{"formula": "CuAs2", "sg": "P21/c", "xc": "r²SCAN", "effective mass of electrons at an angle of 20° to [101] [m_0]": 0.19, "effective mass of electrons in the plane perpendicular to that direction [m_0]": 0.26}
{"formula": "In3GaAlSb5", "sg": "Imm2, #44", "xc": "HSE", "calculated min. direct gap [eV]": 0.591}
{"formula": "Y2VIr3", "sg": "R-3m, #166", "case": "tungsten on the vanadium site (W_V), substituted fraction x = 1/4", "xc": "PET-OMAD-S (machine-learned potential)", "substitution energy [eV]": 0.5}
{"formula": "Li3CmTe3", "sg": "R-3, #148", "xc": "r2SCAN+rVV10", "valence-band separation E_v1 − E_v2 within the VBM spin channel [eV]": 0.01}